First-principles data

- RbPbPS₄ (P2₁2₁2₁): r2SCAN+rVV10 Pugh's ratio B/G 3.14, longitudinal sound velocity 2.66 km/s, transverse speed of sound 1.26 km/s, mean sound velocity v_m 1.42 km/s, Debye temperature 141 K, minimum lattice thermal conductivity κ_min 0.32 W/mK